{"compound": "MgIn2VF6", "space_group": "#225", "method": "r²SCAN + SOC", "spin magnetisation [T]": 0.25}